First-principles data

According to DFT-r2SCAN, NiRh3B3 (space group R-3) has an EFG tensor eigenvalue V_zz for Ni of -3.08 ×10²¹ V/m², an electric field gradient asymmetry η at the nickel nucleus of 0.00, a magnitude of C_Q(Ni) of 12.0 MHz, a Ni NQR frequency ν_NQR (highest line) of 6.02 MHz, an EFG tensor eigenvalue V_zz for Rh of -2.98 ×10²¹ V/m² and an electric field gradient asymmetry η at the rhodium nucleus of 0.97.
At the DFT-r2SCAN level, Pd5SbSe (space group P4/mmm) shows an EFG tensor eigenvalue V_zz for Sb of -2.26 ×10²¹ V/m², an electric field gradient asymmetry η at the antimony nucleus of 0.00, a magnitude of C_Q(Sb) of 29.7 MHz, a Sb NQR frequency ν_NQR (highest line) of 8.91 MHz, an EFG tensor eigenvalue V_zz for Se of 9.02 ×10²¹ V/m² and an electric field gradient asymmetry η at the selenium nucleus of 0.00.
At the DFT-r2SCAN level, Cs2OsF6 (space group I4/mmm) shows an EFG tensor eigenvalue V_zz for Cs of -0.74 ×10²¹ V/m², an electric field gradient asymmetry η at the cesium nucleus of 0.00, a magnitude of C_Q(Cs) of 0.062 MHz and a Cs NQR frequency ν_NQR (highest line) of 0.013 MHz.
According to DFT-r2SCAN, BaIn₃Ir (space group No. 107) has an EFG tensor eigenvalue V_zz for Ba of 6.97 ×10²¹ V/m², an electric field gradient asymmetry η at the barium nucleus of 0.00, a magnitude of C_Q(Ba) of 39.8 MHz and a Ba NQR frequency ν_NQR (highest line) of 19.9 MHz.
At the DFT-r2SCAN level, Ba2Zn3GaAl4 (space group P-4m2) shows an EFG tensor eigenvalue V_zz for Ba of 3.52 ×10²¹ V/m², an electric field gradient asymmetry η at the barium nucleus of 0.79, a magnitude of C_Q(Ba) of 20.1 MHz, a Ba NQR frequency ν_NQR (highest line) of 11.0 MHz, an EFG tensor eigenvalue V_zz for Ga of -6.12 ×10²¹ V/m² and an electric field gradient asymmetry η at the gallium nucleus of 0.00.
At the r²SCAN+rVV10 level, C₁₄H₁₃ClO₄ (space group No. 2) shows an EFG tensor eigenvalue V_zz for Cl of 34.6 ×10²¹ V/m², an electric field gradient asymmetry η at the chlorine nucleus of 0.11, a magnitude of C_Q(Cl) of 68.4 MHz and a Cl NQR frequency ν_NQR (highest line) of 34.3 MHz.
According to DFT-r2SCAN, Zr4InSbN2 (space group P-6m2) has an EFG tensor eigenvalue V_zz for In of -25.5 ×10²¹ V/m², an electric field gradient asymmetry η at the indium nucleus of 0.00, a magnitude of C_Q(In) of 476 MHz, an In NQR frequency ν_NQR (highest line) of 79.4 MHz, an EFG tensor eigenvalue V_zz for Sb of -11.4 ×10²¹ V/m² and an electric field gradient asymmetry η at the antimony nucleus of 0.00.
According to DFT-r2SCAN, CeIrSi (space group No. 198) has an EFG tensor eigenvalue V_zz for Si of 4.42 ×10²¹ V/m² and an electric field gradient asymmetry η at the silicon nucleus of 0.00.
At the DFT-r2SCAN level, CLa₂ScSn (space group No. 123) shows an EFG tensor eigenvalue V_zz for La of -29.6 ×10²¹ V/m², an electric field gradient asymmetry η at the lanthanum nucleus of 0.00, a magnitude of C_Q(La) of 148 MHz, a La NQR frequency ν_NQR (highest line) of 31.6 MHz, an EFG tensor eigenvalue V_zz for Sc of -13.6 ×10²¹ V/m² and an electric field gradient asymmetry η at the scandium nucleus of 0.00.
According to DFT-r2SCAN, SrCa4Zn (space group P4/mmm) has an EFG tensor eigenvalue V_zz for Sr of -2.73 ×10²¹ V/m², an electric field gradient asymmetry η at the strontium nucleus of 0.00, a magnitude of C_Q(Sr) of 20.1 MHz, a Sr NQR frequency ν_NQR (highest line) of 3.35 MHz, an EFG tensor eigenvalue V_zz for Zn of 0.20 ×10²¹ V/m² and an electric field gradient asymmetry η at the zinc nucleus of 0.00.
At the r²SCAN+rVV10 level, ClNTl (space group No. 71) shows an EFG tensor eigenvalue V_zz for Cl of 0.62 ×10²¹ V/m², an electric field gradient asymmetry η at the chlorine nucleus of 0.49, a magnitude of C_Q(Cl) of 1.23 MHz and a Cl NQR frequency ν_NQR (highest line) of 0.639 MHz.
At the r²SCAN+rVV10 level, BrCsI₂Rb₂ (space group No. 139) shows an EFG tensor eigenvalue V_zz for Cs of -0.49 ×10²¹ V/m², an electric field gradient asymmetry η at the cesium nucleus of 0.00, a magnitude of C_Q(Cs) of 0.041 MHz, a Cs NQR frequency ν_NQR (highest line) of 0.009 MHz, an EFG tensor eigenvalue V_zz for Rb of 0.149 ×10²¹ V/m² and an electric field gradient asymmetry η at the rubidium nucleus of 0.00.